GdPd₄In (F4̄3m, No. 216)
functional: PBEsol+DMFT
coefficient of the T-linear term in the electronic heat capacity: 5.358 mJ/(mol K²)

Mg3ZnSe4 (P-43m)
functional: r2SCAN+rVV10
S_vib(50 K): 34.4 J/(mol K)
S_vib(100 K): 94.4 J/(mol K)
S_vib(200 K): 194.4 J/(mol K)
S_vib(298 K): 265.6 J/(mol K)
S_vib(600 K): 399.2 J/(mol K)
S_vib(1000 K): 500.0 J/(mol K)

CaTaN2 (R-3m)
functional: r2SCAN, quasi-harmonic to first order, at constant pressure, with the electrons' part, if any
constant-pressure heat capacity Cp at room temperature computed with the r2SCAN functional: 81.6 J/(mol K)

Ba₂GaN (Pnma, No. 62)
functional: r2SCAN+rVV10
energy above hull (E_hull): 22 meV/atom
E_coh per atom: 3.71 eV per atom
density of states at the Fermi level: 0.37 per eV per atom
bare Sommerfeld coefficient: 3.52 mJ/(mol K²)
theoretical density: 5.24 g/cc

TiZrVTe₆ (Cm, No. 8), on the lattice of HfZrVTe6
functional: PBEsol+DMFT
coefficient of the T-linear term in the electronic heat capacity: 58.185 mJ/(mol K²)

Y₃AsP₂ (P3̄m1, No. 164)
functional: r²SCAN
energy above hull (E_hull): 3 meV/atom
E_coh per atom: 5.52 eV per atom
density of states at the Fermi level: 0.08 per eV per atom
bare Sommerfeld coefficient: 1.08 mJ/(mol K²)
theoretical density: 4.75 g/cc

Ba2RhTaO6 (P63/mmc)
functional: r²SCAN
S_vib(50 K): 19 J/(mol K)
S_vib(100 K): 66 J/(mol K)
S_vib(200 K): 157 J/(mol K)
S_vib(298 K): 230 J/(mol K)
S_vib(600 K): 384 J/(mol K)
S_vib(1000 K): 506 J/(mol K)

ScMg₄Ga₅ (P4/mmm, No. 123)
functional: r²SCAN
energy above hull (E_hull): 87 meV/atom
E_coh per atom: 2.72 eV per atom
density of states at the Fermi level: 0.38 per eV per atom
bare Sommerfeld coefficient: 9.1 mJ/(mol K²)
theoretical density: 4.39 g/cc